With r²SCAN+U and HSE06, we obtain for K2VO(P2O7) (P4bm) a frequency of the most intense IR-active phonon of 1040 cm-1, an I$_{IR}$ of the strongest band of 2590 km/mol, an infrared intensity sum of 8456 km/mol and a highest polar LO phonon frequency of 1271 cm-1.
Calculations on CsZnInAs$_2$ (C2/m) with r²SCAN+rVV10 yield a computed minimum direct band gap of 0.90 eV.
Calculations on Mg2AuGaSe4 (I-42m) (at 4 GPa) with DFT-HSE06 yield a mean atomic volume of 23.9 Å3/atom.
With DFT-r2SCAN, we obtain for the ordered Ta$_{0.2}$Nb$_{0.8}$Mo (110) surface (P4/mmm) (TaNb$_4$Mo$_5$ termination above TaNb$_4$Mo$_5$) a surface energy σ of 2.78 J/m^2.
Calculations on Ti$_2$CoPtSi$_2$ (R3m) (using the Ti$_2$CoNiSi$_2$ cell parameters) with DFT-r2SCAN yield a computed band-gap energy of 0.00 eV.
With DFT-r2SCAN, we obtain for ZrFeP (P4/nmm) an elastic stiffness constant C$_{11}$ of 272 GPa, an elastic stiffness constant C$_{12}$ of 161 GPa, an elastic stiffness constant C$_{13}$ of 94.0 GPa, an elastic stiffness constant C$_{33}$ of 266 GPa, an elastic stiffness constant C$_{44}$ of 98.6 GPa and an elastic stiffness constant C$_{66}$ of 165 GPa.
With DFT-r2SCAN, we obtain for GaTa(PO$_4$)$_2$(SO$_4$) (Cc) a calculated density of 3.88 g/cm^3.
Calculations on KSbTe$_2$ (R3m) with DFT-r2SCAN yield a mean atomic volume of 36.1 Å3/atom.
With DFT-r2SCAN, we obtain for NiRh$_2$Zn$_3$ (P$\bar{3}$m1) a ρ × λ (worst axis) of 13.2 ×10⁻¹⁶ Ω m².
With HSE06+SOC, we obtain for holes in InS (P6$_3$/mmc) a maximum power factor per unit relaxation time (PF/τ) at 300 K of 6.5 ×10¹⁰ W/(m K² s) and a maximum power factor per unit relaxation time (PF/τ) at 600 K of 16 ×10¹⁰ W/(m K² s).
With PET-OMAD-S (machine-learned potential), we obtain for Y$_6$Cu$_2$ZnAg$_3$ (I4mm) an enthalpy of formation of -0.30 eV/atom.
Calculations on a neutral O vacancy (V$_{\mathrm{O}}$) in Gd$_2$Pd$_2$O$_7$ (Imma) (O-rich regime) with DFT-r2SCAN yield an energy of formation of 2.00 eV.
Calculations on B2S2O9 (C2) with r²SCAN+rVV10 yield a percent a-axis strain at 1% volumetric strain of 0.04, a Δb/b (%) per 1% ΔV/V of 0.19 and a linear strain along c (%) per 1% increase in volume of 0.75.
Calculations on Cs3La2DyTe6 (#12) with r²SCAN+rVV10 yield a La-site V$_{zz}$ of 2.33 ×10²¹ V/m², a La-site field-gradient asymmetry parameter of 0.08, a La quadrupolar coupling magnitude of 11.6 MHz and a highest ν$_{NQR}$(La) of 2.49 MHz.
With r²SCAN+D3(BJ)-ATM, we obtain for ordered VMo$_{0.5}$W$_{0.5}$O$_5$ (P$\bar{4}$) (remark: not the ground state) a net magnetic moment μ of 0.14 Bohr magnetons per atom.
Calculations on the Mo$_3$Si(100) [Pm$\bar{3}$n]/BaTiF$_6$(01$\bar{1}$2) [R$\bar{3}$m] interface with r²SCAN+rVV10 yield a minimum distance across the interface d$_{min}$ of 2.27 Å and a dipole-induced potential shift at the interface of 0.45 eV.
With r²SCAN+rVV10, we obtain for CsLiThS$_3$ (Cmcm) a S 3p-band center vs. VBM (occupied states) of -1.13 eV.
Calculations on Rh$_4$Ni (C2/m) with DFT-HSE06 (remark: doubtful) yield a mean atomic volume of 13.3 Å3/atom.
Calculations on SrBeSi (P6$_3$/mmc) with DFT-r2SCAN yield a calculated density of 3.19 g/cm^3, an energy above the lowest-energy combination of other phases of 43 meV atom⁻¹, a cohesive energy of the solid of 3.75 eV/atom and a density of states at the Fermi energy of 0.22 per eV per atom.
With r²SCAN+rVV10, we obtain for AgSn2As3 (Cc) a bulk modulus K of 59 GPa.
Calculations on MoIr (P4/mmm) with DFT-r2SCAN yield a DOS(E$_F$) (with SOC) of 0.46 per eV per atom.
Calculations on FrTbTe$_2$ (R$\bar{3}$m) with r²SCAN+rVV10 yield a mean atomic volume of 39.8 Å3/atom.
With DFT-HSE06, we obtain for MgFe2F6 (Pnnm) a largest sphere-integrated Fe moment magnitude of 3.47 Bohr magnetons.
Experimentally, SrBi2O6 (P-31m) at ambient pressure has an optical gap of 2.0 eV (diffuse reflectance). Calculations on SrBi$_2$O$_6$ (P$\bar{3}$1m) (9 GPa) with MVS yield a computed band-gap energy of 2.49 eV.